Calculated properties

r2SCAN+rVV10 with HSE06 band edges run on ZrB2(0001) on a hexagonal GaN(0001)A substrate (remark: this method failed a lab check: a barrier's change between two metals on one substrate) finished: φBn = 1.44 eV, φBp = 1.76 eV
HSE run on zinc-blende ZnS (F-43m), Al on Zn's site next to Al on Zn's site finished: binding energy Eb for EF at the VBM (energy cost of separating the pair) = -0.48 eV, binding energy Eb for EF at midgap (energy cost of separating the pair) = -0.48 eV, binding energy Eb for EF at the CBM (energy cost of separating the pair) = 0.24 eV, binding energy Eb for neutral pair from neutral constituents (energy cost of separating the pair) = 0.24 eV
GGA-PBEsol run on Mo5Ir4Ni (P4/mmm), (110) surface, 7.7 Å film finished: specific surface energy = 3.39 J/m2
HSE run on ferroelectric thiourea (CH4N2S) finished: calculated bandgap = 4.47 eV
r2SCAN+SOC run on monoclinic GeSi2O6 (C2/c), holes finished: peak thermoelectric power factor per relaxation time at 300 K = 6.9 ×10¹⁰ W/(m K² s), peak thermoelectric power factor per relaxation time at 600 K = 14 ×10¹⁰ W/(m K² s), peak thermoelectric power factor per relaxation time at 900 K = 17 ×10¹⁰ W/(m K² s)
r2SCAN-L run on Cs2KTiF6 (Fm-3m) finished: electronic DOS in a window of about ±0.2 eV centered on the Fermi energy = 0.827 states/eV per atom, spin polarisation of the electronic states near the Fermi level = 100 %, largest single-site spin moment (m_max) = 0.898 μ_B
SevenNet-l3i5 (machine-learned potential) run on trigonal Ta2IrO6 (P-3m1) finished: Hill shear modulus = 78.72 GPa, Hill Young's modulus EH = 208.1 GPa, C11 = 334.6 GPa, C12 = 144.9 GPa, C13 = 163.1 GPa, C33 = 200.4 GPa
r²SCAN run on monoclinic Cu2ZrTeSe2 (C2/m) finished: C11 = 107 GPa, C12 = 33.3 GPa, C13 = 33.6 GPa, C22 = 111 GPa, C23 = 35.6 GPa, C33 = 85.0 GPa
PBEsol+SOC run on tetragonal VWMo (I4mm) finished: ρ(300 K) = 4.2 μΩ·cm
r²SCAN run on Zr4TiSnO12 (P21) finished: bulk modulus = 174 GPa
r2SCAN+SOC run on rhombohedral Sb2Se2S (R3m), holes (remark: The undoped crystal's own electrons and holes change the coefficient by 10 μV/K or more up to 10¹⁸ per cm³ at 600 K and up to 10¹⁹ at 900 K, and the second set's often at heavier doping and lower temperature too. Those values hang on the gap, and on giving electrons and holes the same relaxation time. r2SCAN usually makes a gap too narrow. HSE06 gives these bands a gap of 0.55 eV) finished: peak thermoelectric power factor per relaxation time at 300 K = 26 ×10¹⁰ W/(m K² s), peak thermoelectric power factor per relaxation time at 600 K = 61 ×10¹⁰ W/(m K² s), peak thermoelectric power factor per relaxation time at 900 K = 89 ×10¹⁰ W/(m K² s)
r²SCAN run on hexagonal Ca3ZnAl3Ge2 (P-62m) finished: bulk modulus = 62 GPa
r²SCAN run on Sr2Zr3O8 (C2/m), self-trapped electron finished: self-trapping energy = 0.35 eV, Ec − Et = 1.28 eV, distortion energy E_dist = 0.93 eV, activation energy for hopping = 0.07 eV
HISS run on orthorhombic As2O3 (arsenic(III) oxide) (Fdd2) finished: calculated bandgap = 5.26 eV; vs experiment: As2O3 (phase not stated): band gap = 4.0 eV (approximate value)
r²SCAN run on orthorhombic Ta3RuRh2 (Imma) finished: CIE L* = 79, CIELAB a* = -3, CIELAB b* = -2, chroma in the CIE L*a*b* colour space = 4
r²SCAN run on tetragonal Ba3SrCl4F4 (P4mm) finished: in-plane electron effective mass m*ab = 0.47 mₑ, conduction-band effective mass along c = 1.8 mₑ
r²SCAN run on orthorhombic PtCuSb (Cmce) finished: Sb 5p PDOS per atom integrated over occupied states = 3.3, occupied Sb 5p band center relative to the Fermi level = -4.11 eV
r²SCAN run on monoclinic BaSBr (C2/m) finished: ΔHf = -2.02 eV per atom
r²SCAN run on tetragonal NaCaHCl2 (P4/nmm) finished: in-plane electron effective mass m*ab = 0.63 mₑ
r²SCAN run on trigonal ScMg2Zn3 (P-3m1) finished: C11 = 142 GPa, C12 = 36.5 GPa, C13 = 24.4 GPa, C33 = 148 GPa, C44 = 29.8 GPa, C14 = 21.5 GPa
r²SCAN run on cubic Ta6AlGe (Pm-3) finished: ΔHf = -0.18 eV per atom
r²SCAN run on Sr2Cu6Sb5 (I4/mmm) finished: bare Drude plasma energy = 3.04 eV, unscreened plasma energy (minimum over polarisation directions) = 2.52 eV, position of the lowest plasmon resonance = 13.59 eV, solar absorptance at zero transmittance = 52 %, luminous transmittance of a 10 nm thick film = 24 %, hyperbolic bandwidth = 0.00 eV
PBEsol+U run on cubic Ca6RuO8 (Fm-3m) (remark: without LO-TO splitting) finished: highest-frequency Γ mode without LO–TO splitting = 551 cm-1
r²SCAN run on orthorhombic ZnMnO2 (Pna2_1) finished: mean atomic spin moment of manganese including its induced spin density = 4.89 μ_B